Q: What does r2SCAN give for Mg2TiFeRh4 [P4/mmm, #123]?
A: The absorption cross section per unit volume of a small sphere in water from 400 to 700 nm is 11 μm²/μm³ and the absorption cross section per unit volume of a small sphere in water from 700 to 1350 nm is 4.0 μm²/μm³.

Q: What does r2SCAN give for CaPdAuGa2 [P4/nmm]?
A: The absorption cross section per unit volume of a small sphere in water from 400 to 700 nm is 26 μm²/μm³ and the absorption cross section per unit volume of a small sphere in water from 700 to 1350 nm is 4.1 μm²/μm³.

Task: estimate the r2SCAN+U result for infinite-layer NdNiO2.
Answer: absorption cross section per unit volume of a small sphere in water from 400 to 700 nm 9.3 μm²/μm³ and absorption cross section per unit volume of a small sphere in water from 700 to 1350 nm 9.5 μm²/μm³

Q: What does r2SCAN give for Sc4OsHg3 [P4/mmm, #123]?
A: The absorption cross section per unit volume of a small sphere in water from 400 to 700 nm is 15 μm²/μm³ and the absorption cross section per unit volume of a small sphere in water from 700 to 1350 nm is 7.7 μm²/μm³.

Task: estimate the r2SCAN result for WCr4Pt [F-43m].
Answer: absorption cross section per unit volume of a small sphere in water from 400 to 700 nm 8.8 μm²/μm³ and absorption cross section per unit volume of a small sphere in water from 700 to 1350 nm 2.9 μm²/μm³

Q: What does r2SCAN give for Pd2Pt6Ga [P42/mnm, #136]?
A: The absorption cross section per unit volume of a small sphere in water from 400 to 700 nm is 15 μm²/μm³ and the absorption cross section per unit volume of a small sphere in water from 700 to 1350 nm is 2.7 μm²/μm³.

Q: What does r2SCAN give for LaMg2Al [Cmcm, #63]?
A: The absorption cross section per unit volume of a small sphere in water from 400 to 700 nm is 16 μm²/μm³ and the absorption cross section per unit volume of a small sphere in water from 700 to 1350 nm is 3.3 μm²/μm³.

Q: What does r2SCAN give for stibiopalladinite (Pd5Sb2)?
A: The absorption cross section per unit volume of a small sphere in water from 400 to 700 nm is 21 μm²/μm³ and the absorption cross section per unit volume of a small sphere in water from 700 to 1350 nm is 4.9 μm²/μm³.

Q: What does r2SCAN give for ZrNi2 [Cmcm]?
A: The absorption cross section per unit volume of a small sphere in water from 400 to 700 nm is 14 μm²/μm³ and the absorption cross section per unit volume of a small sphere in water from 700 to 1350 nm is 3.9 μm²/μm³.

Task: estimate the r2SCAN result for Y4Si3 [I-43d].
Answer: absorption cross section per unit volume of a small sphere in water from 400 to 700 nm 17 μm²/μm³ and absorption cross section per unit volume of a small sphere in water from 700 to 1350 nm 5.0 μm²/μm³

Task: estimate the r2SCAN result for Cu2PdAl [F-43m, #216].
Answer: absorption cross section per unit volume of a small sphere in water from 400 to 700 nm 40 μm²/μm³ and absorption cross section per unit volume of a small sphere in water from 700 to 1350 nm 0.69 μm²/μm³

Task: estimate the r2SCAN result for ScMg2Pt9 [P4/mmm, #123].
Answer: absorption cross section per unit volume of a small sphere in water from 400 to 700 nm 11 μm²/μm³ and absorption cross section per unit volume of a small sphere in water from 700 to 1350 nm 4.9 μm²/μm³

Q: What does r2SCAN give for Sc4Rh3Au [P4/mmm]?
A: The absorption cross section per unit volume of a small sphere in water from 400 to 700 nm is 24 μm²/μm³ and the absorption cross section per unit volume of a small sphere in water from 700 to 1350 nm is 5.5 μm²/μm³.

Task: estimate the r2SCAN result for YNiIn [P-62m, #189].
Answer: absorption cross section per unit volume of a small sphere in water from 400 to 700 nm 15 μm²/μm³ and absorption cross section per unit volume of a small sphere in water from 700 to 1350 nm 6.4 μm²/μm³

Q: What does r2SCAN give for Y2Ir4GaSi3 [P-4m2, #115]?
A: The absorption cross section per unit volume of a small sphere in water from 400 to 700 nm is 17 μm²/μm³ and the absorption cross section per unit volume of a small sphere in water from 700 to 1350 nm is 6.2 μm²/μm³.

Q: What does r2SCAN give for CaAuIn4 [Cmcm, #63]?
A: The absorption cross section per unit volume of a small sphere in water from 400 to 700 nm is 11 μm²/μm³ and the absorption cross section per unit volume of a small sphere in water from 700 to 1350 nm is 3.1 μm²/μm³.

Q: What does r2SCAN give for Au3InGe [P21/m, #11]?
A: The absorption cross section per unit volume of a small sphere in water from 400 to 700 nm is 14 μm²/μm³ and the absorption cross section per unit volume of a small sphere in water from 700 to 1350 nm is 3.3 μm²/μm³.

Task: estimate the r2SCAN+rVV10 result for ZrSeCl [Pmmn, #59].
Answer: absorption cross section per unit volume of a small sphere in water from 400 to 700 nm 17 μm²/μm³ and absorption cross section per unit volume of a small sphere in water from 700 to 1350 nm 11 μm²/μm³

Task: estimate the r2SCAN result for BaYPd2In4 [Amm2, #38].
Answer: absorption cross section per unit volume of a small sphere in water from 400 to 700 nm 15 μm²/μm³ and absorption cross section per unit volume of a small sphere in water from 700 to 1350 nm 5.9 μm²/μm³

Q: What does r2SCAN give for BaPd2InAl [P4/nmm, #129]?
A: The absorption cross section per unit volume of a small sphere in water from 400 to 700 nm is 34 μm²/μm³ and the absorption cross section per unit volume of a small sphere in water from 700 to 1350 nm is 4.4 μm²/μm³.

Q: What does r2SCAN give for CaNi6Zn6 [Immm, #71]?
A: The absorption cross section per unit volume of a small sphere in water from 400 to 700 nm is 19 μm²/μm³ and the absorption cross section per unit volume of a small sphere in water from 700 to 1350 nm is 3.9 μm²/μm³.

Task: estimate the r2SCAN result for Sc2GaSn3 [I41/amd, #141].
Answer: absorption cross section per unit volume of a small sphere in water from 400 to 700 nm 14 μm²/μm³ and absorption cross section per unit volume of a small sphere in water from 700 to 1350 nm 4.1 μm²/μm³

Q: What does r2SCAN give for Yb2Pd2Cd [P4/mbm, #127]?
A: The absorption cross section per unit volume of a small sphere in water from 400 to 700 nm is 27 μm²/μm³ and the absorption cross section per unit volume of a small sphere in water from 700 to 1350 nm is 5.2 μm²/μm³.

Task: estimate the r2SCAN result for LaZn2Ga2 [I4/mmm].
Answer: absorption cross section per unit volume of a small sphere in water from 400 to 700 nm 13 μm²/μm³ and absorption cross section per unit volume of a small sphere in water from 700 to 1350 nm 5.2 μm²/μm³